Calculated properties

Calculations on rhombohedral Al₂SeS (R3m) with PBE+D3(BJ) yield a lattice constant a of 3.636 Å, a lattice constant c of 23.98 Å, a density of 2.994 g/cm³, a mean distance to the nearest neighbour of 2.382 Å and a mean spacing of the layers of 7.992 Å.